Compound	Space group	Method	Remark	Result
Ni3Ge3V2O12	C2/m	r2SCAN+U	-	magnetic moment 0.00 μB/formula unit
La3Rh4Sn4	No. 217	r2SCAN	-	net moment per formula unit 1.12 μB
Ni5Be3	No. 123	r2SCAN	the magnetic order is undecided	total spin moment 1.0 μB/formula unit
AmI3	No. 176	HISS	another spin order may be lower	net moment 6.0 μB/formula unit